DFT results

GGA-PBEsol run on BaPb3Al2Nb2O12 (I4mm, #107) finished: conventional cell volume = 491.0 Å³, number of formula units Z = 2
r2SCAN+D4 run on AsF5 (P6_3/mmc, #194) finished: conventional cell volume (Z = 2) = 169.8 Å³
r2SCAN+rVV10 run on Lu2CdSe4 (Fd-3m, #227) finished: conventional cell volume = 1520 Å³, number of atoms in the cell = 56
MS2 run on antifluorite Rb2O (Fm-3m, #225) finished: conventional cell volume = 302.6 Å³, number of formula units Z = 4
HSE03 run on Co3In2Ge2 (Immm) finished: conventional cell volume (Z = 2) = 207.3 Å³
r²SCAN run on Sc4Ru2PdSn (R-3m, #166) finished: conventional cell volume (hexagonal axes) = 432.0 Å³, number of formula units Z = 3
r²SCAN run on ScZrAsTe3 (Pmmm, #47) finished: conventional cell volume (Z = 2) = 309.6 Å³, volume per atom = 25.80 Å³
RPBE run on cubic BAs finished: conventional cell volume = 115.6 Å³, number of formula units Z = 4, volume per atom = 14.45 Å³
r2SCAN+rVV10 run on LuIrC (P42/mmc) finished: conventional cell volume = 91.86 Å³, number of atoms in the cell = 6
r²SCAN run on Mg2Co3Zn (R-3m, #166) finished: conventional cell volume (hexagonal axes) = 248.9 Å³, number of formula units Z = 3
r²SCAN run on BaAu2O2 (I4_1/amd, #141) finished: conventional cell volume (Z = 4) = 382.8 Å³
rMS-RPBEl run on LaAgSeS (P3m1) finished: conventional cell volume (Z = 3) = 330.5 Å³
GGA-PBE run on ordered PbSnS1.5Se0.5 (R3m, #160) finished: conventional cell volume (hexagonal axes, 24 atoms) = 643.4 Å³
r²SCAN run on CsPd2F6 (Imma, #74) finished: conventional cell volume (Z = 4) = 629.3 Å³, volume per atom = 17.48 Å³
MACE-MPA-0 (machine-learned potential) run on SbAlPAs (Cm, #8) finished: conventional cell volume (Z = 4) = 392.2 Å³
LDA+SOC run on body-centered cubic Ta finished: conventional cell volume (2 atoms) = 34.38 Å³, volume per atom = 17.19 Å³
r2SCAN+rVV10 run on Y2SI2 (R-3m, #166) finished: conventional cell volume (hexagonal axes, 15 atoms) = 444.8 Å³
r2SCAN+rVV10 run on C8HS (P1, #1) finished: conventional cell volume = 215.2 Å³, number of formula units Z = 2
r²SCAN run on IrPt2 (P63/mmc) finished: conventional cell volume = 89.64 Å³, number of atoms in the cell = 6
r²SCAN run on Ga2AlSb3 (F222, #22) finished: conventional cell volume (Z = 4) = 563.0 Å³
PET-MAD-S 1.6 (machine-learned potential) run on FrRbK2Br3Cl (Pm) finished: conventional cell volume (8 atoms) = 321.9 Å³
GGA-PBEsol run on Ti3Rh4Ni (P4/mmm, #123) finished: conventional cell volume (8 atoms) = 110.3 Å³
GGA-PBE run on MoNiSi (F-43m, #216) finished: conventional cell volume (Z = 4) = 176.0 Å³
r²SCAN run on Ra2SiS4 (P2_1/m, #11) finished: conventional cell volume = 407.8 Å³, number of atoms in the cell = 14